In2Al3AgSe8 (P-4, tetragonal); r²SCAN; hole eff. mass (directional harmonic avg.): 0.993 m₀; polycrystalline shear modulus in the Voigt-Reuss-Hill approximation: 17.27 GPa; modulus of elasticity (Hill average): 44.26 GPa; alloy formation enthalpy from the P-42m parent compounds AgIn5Se8 and AgAl5Se8: -3.461 meV atom⁻¹; VRH Poisson's ratio: 0.282; longitudinal wave velocity of the polycrystalline aggregate: 3.486 km s⁻¹
Ba3GeO4 (Pmn2_1, orthorhombic); HSE; electronic dielectric constant: 3.88; index of refraction: 1.97; linear birefringence: 0.105; sub-gap reflectivity R: 0.107; electronic dipole polarizability: 19.1 Å³ per formula unit
Ru(0001) on SiO2(100) (rutile structure); r2SCAN+rVV10; equilibrium interface separation deq: 2.79 Å
(10-10) Be3Cu2Pd surface (P-3m1, trigonal); r²SCAN; γ_surf: 1.95 J/m2
TaInCl6 (R-3m, rhombohedral); r2SCAN+rVV10 shifted to the HSE06 gap; direct absorption onset at α = 1 μm⁻¹: 3.12 eV; theoretical absorption threshold measured from the band-gap energy: 0.02 eV; direct absorption onset at α = 10 μm⁻¹: 3.33 eV; optical absorption coefficient for vertical transitions at a wavelength of 589 nm: 0.00 per μm; limiting efficiency of a 0.5-micrometre-thick solar cell based on the direct absorption spectrum: 3.3 %
SnZn2F6 (P-31m, trigonal); r²SCAN; Zn 3d electron count per atom (filled states): 10; occupied Zn 3d band center relative to the valence band maximum: -4.53 eV; Sn 5s electron count per atom (filled states): 1.9; occupied Sn 5s band center relative to the valence band maximum: -3.26 eV; Sn 5p electron count per atom (filled states): 0.6; occupied Sn 5p band center relative to the valence band maximum: -4.80 eV
Sr4Sn3O10 (I4/mmm); r2SCAN50; theoretical E_gap: 7.04 eV
InPd6Mn (I4mm, tetragonal); r²SCAN; elastic modulus c11: 194 GPa; elastic modulus c12: 140 GPa; elastic modulus c13: 147 GPa; elastic modulus c33: 190 GPa; elastic modulus c44: 80.5 GPa; elastic modulus c66: 69.2 GPa